With r²SCAN, we obtain for orthorhombic Mg3 Zr5 [Pmm2, orthorhombic] an energy above the convex hull of 54 meV/atom, a cohesive energy of 4.16 eV atom⁻¹, a total density of states (TDOS) at EF of 0.77 per eV per atom, an unrenormalised electronic heat capacity coefficient of 14.56 mJ/(mol K²) and a ρ of 4.78 g/cm³.
Calculations on CrFe2AlB4 [Pmmm] with r²SCAN yield an energy above the convex hull of 27 meV/atom, a cohesive energy of 5.45 eV atom⁻¹, a total density of states (TDOS) at EF of 0.32 per eV per atom, an unrenormalised electronic heat capacity coefficient of 6.00 mJ/(mol K²) and a ρ of 5.69 g/cm³.
Calculations on the (101) surface of Ni5Cu [P4/mmm] (4.8 Å film) with PBEsol+DMFT yield an electronic specific-heat coefficient γ of 266.64 mJ/(mol K²).
With r²SCAN, we obtain for TaNb3W4 [Pmmm] an energy above the convex hull of 27 meV/atom, a cohesive energy of 7.44 eV atom⁻¹, a total density of states (TDOS) at EF of 0.69 per eV per atom, an unrenormalised electronic heat capacity coefficient of 12.88 mJ/(mol K²), a ρ of 14.76 g/cm³ and a ΔHf (incl. SOC) of -0.038 eV atom⁻¹.
With PBEsol+DMFT, we obtain for hexagonal In1 Mo3 O9 [P6mm, hexagonal] (+3.6% uniaxial strain parallel to [0001]) an electronic specific-heat coefficient γ of 35.80 mJ/(mol K²).
With r²SCAN, we obtain for orthorhombic Cu9 Si2 Sr3 [Immm, orthorhombic] an energy above the convex hull of 86 meV/atom, a cohesive energy of 3.68 eV atom⁻¹, a total density of states (TDOS) at EF of 0.35 per eV per atom, an unrenormalised electronic heat capacity coefficient of 11.6 mJ/(mol K²) and a ρ of 5.80 g/cm³.
With r²SCAN, we obtain for orthorhombic Cu1 Hf2 Si4 [Cmcm, orthorhombic] an energy above the convex hull of 3 meV/atom, a cohesive energy of 5.56 eV atom⁻¹, a total density of states (TDOS) at EF of 0.25 per eV per atom, an unrenormalised electronic heat capacity coefficient of 4.13 mJ/(mol K²), a ρ of 8.15 g/cm³ and a ΔHf (incl. SOC) of -0.520 eV atom⁻¹.
Calculations on AgNiBr6 [P-1] with r2SCAN+U+rVV10 yield an energy above the convex hull of 145 meV/atom, a total density of states (TDOS) at EF of 0.17 per eV per atom, an unrenormalised electronic heat capacity coefficient of 3.20 mJ/(mol K²) and a ρ of 4.81 g/cm³.